First-principles data

| Compound | Symmetry | Functional | Result |
|---|---|---|---|
| HfZrGeP | No. 160 | DFT (r2SCAN) | unit cell volume (hexagonal axes) 233.3 Å³; number of formula units Z 3; volume per atom 19.44 Å³ |
| Pd2P | Cmc21 | HISS | cell volume 342.5 Å³; number of formula units Z 8; volume per atom 14.27 Å³ |
| MgSc3C | Pm-3m | DFT (r2SCAN) | conventional cell volume 98.37 Å³; number of formula units Z 1 |
| Y₃ZrO | No. 221 | DFT (r2SCAN) | cell volume 116.6 Å³; number of atoms in the cell 5 |